## monoclinic YGaO3 (C2/c)
r2SCAN results
cell volume: 532.8 Å³
number of formula units Z: 8

## monoclinic Ba3Ag2Zn4 (C2/m)
PET-OMAD-S (machine-learned potential) results
cell volume: 495.3 Å³
number of formula units Z: 2

## rhombohedral Na2ZrTeO6 (R-3)
SevenNet-l3i5+D3(BJ) (machine-learned potential) results
cell volume (hexagonal axes): 366.2 Å³
number of atoms in the cell: 30
volume per atom: 12.21 Å³

## tetragonal TaNb7Pt4 (I4mm)
r2SCAN results
cell volume: 413.2 Å³
number of atoms in the cell: 24
volume per atom: 17.22 Å³

## TiSiGe (F222)
PBEsol results
cell volume: 351.0 Å³
number of atoms in the cell: 24

## trigonal La2EuO2F4 (P-3m1)
r2SCAN results
cell volume: 144.6 Å³
number of formula units Z: 1

## wurtzite AlN (P63mc)
r2SCAN results
cell volume: 41.61 Å³
number of atoms in the cell: 4

## cubic ZrRuMnAl (F-43m)
MACE-MPA-0 (machine-learned potential) results
cell volume (Z = 4): 250.0 Å³

## monoclinic K2AuLiS2 (C2/m)
PBEsol results
cell volume (Z = 2): 340.2 Å³
volume per atom: 28.35 Å³

## Ir2VO7 (P21/c)
r²SCAN+rVV10 results
cell volume: 434.0 Å³
number of atoms in the cell: 40

## Ti3SiB (Cmcm)
optPBE-vdW results
cell volume (Z = 4): 287.8 Å³
volume per atom: 14.39 Å³

## monoclinic SrFeO2Br (C2/m)
r²SCAN+U results
cell volume (Z = 4): 382.8 Å³

## trigonal InGaN2 (P3m1)
PW91 results
cell volume: 226.5 Å³
number of formula units Z: 4

## cubic Ba (Im-3m)
PBEsol results
cell volume (2 atoms): 116.6 Å³

## monoclinic KTlGe2H6 (Pm)
r²SCAN+rVV10 results
cell volume: 162.8 Å³
number of atoms in the cell: 10
volume per atom: 16.28 Å³

## monoclinic ScAlN2 (Cm)
r2SCAN results
cell volume: 294.0 Å³
number of formula units Z: 6

## orthorhombic Ag3Po2 (Pmma)
r2SCAN results
cell volume (10 atoms): 262.4 Å³
volume per atom: 26.24 Å³

## monoclinic Bi4InS7 (Cm)
r²SCAN+rVV10 results
cell volume (24 atoms): 593.3 Å³

## trigonal Ga5AlP4Sb2 (P3m1)
PET-OMAD-S (machine-learned potential) results
cell volume (12 atoms): 272.5 Å³

## hexagonal ScCuGe (P63/mmc)
PBEsol results
cell volume: 96.26 Å³
number of formula units Z: 2

## trigonal Sn2Ge3Si3 (P3m1)
PBEsol results
cell volume (8 atoms): 195.5 Å³
volume per atom: 24.44 Å³

## orthorhombic GaInAs2 (Pmc21)
SevenNet-l3i5 (machine-learned potential) results
cell volume: 213.9 Å³
number of formula units Z: 2

## monoclinic ZrIrNi (P21/m)
PBEsol results
cell volume: 93.41 Å³
number of atoms in the cell: 6

## Ti2TaPd8 (C2/m)
r2SCAN results
cell volume (22 atoms): 333.1 Å³

## rhombohedral Zn2AsBr (R3m)
PBE+D3(BJ) results
cell volume (hexagonal axes): 300.0 Å³
number of atoms in the cell: 12

## tetragonal HfZr3Se8 (P-4m2)
PBE results
cell volume: 290.1 Å³
number of atoms in the cell: 12
volume per atom: 24.17 Å³

## K2Mo3O10 (C2/c)
BLYP results
cell volume (60 atoms): 1129 Å³

## beta-cristobalite SiO2 (I-42d)
PBE results
cell volume: 187.7 Å³
number of formula units Z: 4

## orthorhombic Ni2CuBi4 (Cmcm)
r²SCAN+rVV10 results
cell volume: 635.9 Å³
number of atoms in the cell: 28

## tetragonal V2Sn (I4/mmm)
rSCAN results
cell volume: 94.00 Å³
number of formula units Z: 2
volume per atom: 15.67 Å³

## monoclinic Nd2Mo3O12 (C2/c)
r2SCAN results
cell volume: 989.4 Å³
number of formula units Z: 4
volume per atom: 14.55 Å³

## rhombohedral SrCu3AuSb2 (R3m)
MACE-MPA-0 (machine-learned potential) results
cell volume (hexagonal axes): 434.3 Å³
number of formula units Z: 3